First-principles data

## B₃AlAsSb₃ (R3m)
r2SCAN meta-GGA results
conventional cell volume (hexagonal axes, Z = 3): 466.8 Å³
volume per atom: 19.45 Å³

## Ga₄ZnAs₄S (R3m)
r2SCAN meta-GGA results
unit cell volume (hexagonal axes): 665.9 Å³
number of formula units Z: 3